Calculations on Mg2Ag8Zn (Imm2) with r2SCAN yield a DOS at the Fermi level of 0.31 per eV per atom.